Computed values

* Sc4RuRh [P4/mmm]: DFT (r2SCAN) lowest plasmon energy 12.58 eV, localised surface plasmon Q factor (−ε_1/ε_2) for 633 nm light 0.04, percentage of solar radiation absorbed by an opaque slab 47 %, VLT (10 nm film) 36 %